[r2SCAN meta-GGA] cubic CuMnFe₄O₈ (space group F4̄3m): avg. spin mag. moment per Mn (own + induced) = 4.68 Bohr magnetons, avg. spin mag. moment per Fe (own + induced) = 4.66 Bohr magnetons
[r2SCAN meta-GGA] orthorhombic V₂NiGa (space group Immm) (remark: The state that began with all its spins parallel has lost its moments, and lies 40 meV per spin above this order in r2SCAN, which is far less than parallel spins do in the model. So its spins don't follow the model, and none of these values can be relied on): avg. spin mag. moment per V (own + induced) = 1.39 Bohr magnetons
[r2SCAN+U] orthorhombic TiVO₄ (space group Cmmm): avg. spin mag. moment per V (own + induced) = 1 Bohr magnetons
[r2SCAN meta-GGA] Cu2CoGa (space group P4/mmm): avg. spin mag. moment per Co (own + induced) = 1.71 Bohr magnetons
[r2SCAN meta-GGA] tetragonal TaCo₂Rh (space group P4/mmm): avg. spin mag. moment per Co (own + induced) = 0.90 Bohr magnetons
[r2SCAN meta-GGA] orthorhombic La₄FeSb₂S₁₀ (space group Pbcm): avg. spin mag. moment per Fe (own + induced) = 4 Bohr magnetons
[r2SCAN+U] monoclinic NaGeWO₅ (space group C2/c): avg. spin mag. moment per W (own + induced) = 1 Bohr magnetons
[r2SCAN+U] EuAu2 (space group Imma): avg. spin mag. moment per Eu (own + induced) = 7.12 Bohr magnetons